Simulation summary

- monoclinic CsTlPu2Cl8 (cesium thallium plutonium chloride) [P2/m]: r2SCAN+rVV10 net magnetic moment 0.0 μB/atom
- orthorhombic intermetallic Mg14ZrBi [Amm2]: r2SCAN states at the Fermi level per eV per atom of its element (Zr 4d) 1.58, states at the Fermi level per eV per atom of its element (Bi 6s) 0.012, states at the Fermi level per eV per atom of its element (Bi 6p) 0.23
- cubic NbVF6 (niobium vanadium fluoride) [Fm-3m]: MS0 (remark: not the ground state) volume 16 Å³/atom
- orthorhombic K3CrMn2P3 (potassium chromium manganese phosphide) [Cmme]: r2SCAN density 3.01 g/cm³, energy above competing phases 19 meV/atom, cohesive energy 3.12 eV/atom
- triclinic Li3Nb4O12 (lithium niobium oxide) [P1]: r2SCAN log moment slope with log volume 0.17, hydrostatic bulk modulus 95.4 GPa
- 1T-PtS2 [P-3m1], +1.12% shear strain between [1-100] and [0001]: rVV10 lowest optical phonon at the zone centre (negative if imaginary) 274.4 cm⁻¹
- rhombohedral scandium aluminate [R-3]: r2SCAN electron mass (in the ab plane) 2.8 m_e, electron mass (along c) 4.6 m_e
- monoclinic YNi3Si2 (yttrium nickel silicide) [C2/m]: r2SCAN bulk modulus 155 GPa
- tetragonal intermetallic Pd12Pt3Zn [P4/mmm]: r2SCAN formation energy -0.1 eV/atom
- triclinic C16H16Cl2N2O3 [P-1]: r2SCAN+rVV10 electron mass (at 7° from b) 25 m_e
- Pd2Ga3 [P-3m1]: HSE06 formation energy -0.7 eV/atom
- AuCu3-type YPt3: Eliashberg theory (on r2SCAN's linear response, with PBEsol's spin-orbit correction) Sommerfeld coefficient γ in r2SCAN, with any correction for spin-orbit coupling 8.65 mJ/(mol K²), superconducting temperature by anisotropic Eliashberg theory in r2SCAN, with any correction for spin-orbit coupling 0.0 K, electron-phonon coupling λ 0.29, superconducting temperature by isotropic Eliashberg theory 0.0 K, product of λ and the phonons' mean square energy in r2SCAN, with any correction for spin-orbit coupling 47 meV², logarithmic mean energy of the phonons that couple in r2SCAN, with any correction for spin-orbit coupling 11.3 meV
- tetragonal zinc silicon phosphide [P-4m2], temperature: 300: Boltzmann equation in r2SCAN mean lattice thermal conductivity in r2SCAN at 300 K 39.2 W/(m K), lattice thermal conductivity in its worst direction at 300 K by the Boltzmann equation in r2SCAN 26.67 W/(m K), ratio of the best direction's lattice thermal conductivity to the worst's at 300 K by the Boltzmann equation in r2SCAN 1.71, mean width of the phonons, as a share of their frequency, at 300 K by the Boltzmann equation in r2SCAN 0.66 %, share of the lattice thermal conductivity that is tunnelling between modes at 300 K by the Boltzmann equation in r2SCAN 0.14 %
- PdNiSn2 [P-3m1]: optB86b-vdW density of states within about 0.2 eV of the Fermi level 0.510 states/eV per atom, mean Fermi velocity 7.274 10⁵ m/s
- stannite Cu2HgGeTe4 [I-42m]: r2SCAN+rVV10 resistivity times mean free path along worst axis 767 ×10⁻¹⁶ Ω m²
- triclinic YPSe3S [P-1], free holes: HSE06 + SOC highest power factor over relaxation time (300 K) 10 ×10¹⁰ W/(m K² s), highest power factor over relaxation time (600 K) 24 ×10¹⁰ W/(m K² s), highest power factor over relaxation time (900 K) 35 ×10¹⁰ W/(m K² s)
- Ti5TaO12 [C2/m]: r2SCAN+U theoretical band gap with spin-orbit coupling 0.09 eV
- tetragonal Ga2Al2Sb3As [P-4m2]: r2SCANh theoretical band gap 1.1 eV
- rhombohedral Ba7Pd(BO3)6 [R-3]: r2SCAN bulk modulus 71 GPa
- Pt3Al [Pm-3m], -1.6% biaxial strain in the (110) plane: r2SCAN lowest optical phonon at the zone centre (negative if imaginary) 92.52 cm⁻¹
- LiSbS [P21/m]: r2SCAN nearest neighbours (Sb–S) 2.44 Å, nearest neighbours (Li–S) 2.46 Å
- trigonal SnPtS4 (tin platinum sulfide) [P3m1]: LDA theoretical widest gap near the Fermi level 0.551 eV, theoretical gap between filled and empty levels 0.551 eV
- rhombohedral Ni3Cu2Ge2 (nickel copper germanide) [R-3m]: r2SCAN formation energy -0.1 eV/atom
- orthorhombic Pb3O5 (lead oxide) [Cmce]: r2SCAN hole mass (along a) 5.4 m_e, hole mass (along c) 9.6 m_e, hole mass (along b) 15 m_e